Simulation summary

With RPBE, we obtain for Al8As5P3 (R3m) a volume of the conventional unit cell (hexagonal axes) of 1112 Å³, a number of atoms in the cell of 48 and a volume per atom of 23.17 Å³.